* trigonal NaIn2AlCl6 [No. 164]: r²SCAN+rVV10 energy above hull 38 meV/atom, cohesive energy 3.36 eV/atom, density 3.03 g/cm³